First-principles data

* Rb3GdBr6 (C2): r2SCAN conventional cell volume 918.2 Å³, number of formula units Z 2, volume per atom 45.91 Å³
* α-copper(I) gallium oxide: HSE06 volume of the unit cell (hexagonal axes, 12 atoms) 131.8 Å³
* Au2AgAl (P4/mmm): PBEsol volume of the unit cell 65.20 Å³, number of formula units Z 1
* Ta3NbC4 (Cmmm): r2SCAN unit cell volume 178.8 Å³, number of formula units Z 2, volume per atom 11.18 Å³
* K2CuAs (Cmcm): optB88-vdW cell volume (Z = 4) 444.9 Å³
* Ga5AlP6 (P3m1): SevenNet-0+D3(BJ) (machine-learned potential) unit cell volume (12 atoms) 241.9 Å³
* CrFeCoZn (F-43m): PBEsol volume of the unit cell 191.5 Å³, number of atoms in the cell 16
* Y8Sb4AsSe3 (R-3m): r²SCAN+rVV10 cell volume V (hexagonal axes, Z = 3) 1278 Å³
* Cs3Rb5(SH)4I4 (R3m): r²SCAN+rVV10 cell volume (hexagonal axes, 60 atoms) 2199 Å³
* MnCu2Sb (Fm-3m): HSE06 unit cell volume 259.8 Å³, number of formula units Z 4
* CsTlF3 (Fm-3m): PBEsol conventional cell volume (Z = 8) 863.2 Å³
* tantalum oxide triiodide (C2/m): HSE06+D3(BJ) cell volume (Z = 4) 589.4 Å³
* Cr3Pd2 (I4/mmm): MACE-MPA-0 (machine-learned potential) (remark: doubtful: it relaxed to a cell whose proportions differ from the given one's by over 8%) unit cell volume 137.2 Å³, number of atoms in the cell 10, volume per atom 13.72 Å³
* HgBe3S2Te2 (R3m): r2SCAN cell volume (hexagonal axes, Z = 3) 526.7 Å³
* SrY4Se5 (R-3m): r2SCAN unit cell volume (hexagonal axes) 750.3 Å³, number of atoms in the cell 30, volume per atom 25.01 Å³
* Ti3Pt5 (P4/mmm): r2SCAN volume of the conventional unit cell 125.0 Å³, number of atoms in the cell 8
* TaMo8 (I4/mmm): MACE-MPA-0 (machine-learned potential) cell volume V 287.2 Å³, number of atoms in the cell 18, volume per atom 15.96 Å³
* MoSCl (P-1): rev-vdW-DF2 conventional cell volume (12 atoms) 232.8 Å³, volume per atom 19.40 Å³
* SrTiIrGa (F-43m): PBEsol cell volume (Z = 4) 281.1 Å³, volume per atom 17.57 Å³
* Ti2Nb2CN (P3m1): PBEsol conventional cell volume 78.18 Å³, number of atoms in the cell 6, volume per atom 13.03 Å³
* K2NaCl3 (I4/mmm): PBE cell volume (Z = 2) 355.2 Å³
* CdZn4Se4Te (R3m): SevenNet-l3i5 (machine-learned potential) cell volume (hexagonal axes) 775.9 Å³, number of atoms in the cell 30
* Ca2RuIn (Fm-3m): r2SCAN volume of the unit cell 378.2 Å³, number of formula units Z 4, volume per atom 23.64 Å³
* chromium mononitride (P63mc): PBEsol cell volume V (16 atoms) 126.0 Å³